With r2SCAN meta-GGA, we obtain for In2Pd8S (space group P4/mmm) a phonon energy below which half of the resistivity at 77 K lies of 11 meV.

With PBEsol + SOC, we obtain for Sn2Ca6ON (space group Fm-3m) a phonon energy below which half of the resistivity at 77 K lies of 12 meV.

Calculations on Ti7HfN8 (space group Fm-3m) with r2SCAN meta-GGA yield a phonon energy below which half of the resistivity at 77 K lies of 22 meV.